DFT results

formula & symmetry & case & theory & shear modulus [GPa] & elastic modulus (E) [GPa] \\
\hline
Be$_6$NiBC$_2$ & I4/mmm, no. 139 & spin polarisation off & r2SCAN & 174 & 404 \\
DyOs$_3$B$_2$ & No. 191 & - & r2SCAN & 134 & 346 \\
Ga$_3$Fe$_2$ & P4/m, no. 83 & - & r2SCAN & 53 & 140 \\
NiScSi$_2$ & Cmcm, no. 63 & - & r2SCAN & 64 & 168 \\
CsLuO2 & P63/mmc & - & r2SCAN & 49 & 125 \\
ThSrO$_3$ & Pnma, no. 62 & - & r2SCAN & 55 & 143 \\
Ho2AlSi2 & Immm & - & PBE & 59 & 146 \\
CoRbGe$_2$O$_6$ & P$\bar{3}$1m, no. 162 & - & r²SCAN+rVV10 & 48 & 123 \\